Q: What does DD-r2SCANH give for Rb$_{2}$SrCaAs$_{2}$ in P$\bar{4}$m2, No. 115?
A: The computed energy band gap is 2.23 eV.

Q: What does DFT-HSE06 give for TlBi$_{2}$PuO$_{8}$ in C2/m, No. 12?
A: The computed energy band gap is 1.27 eV.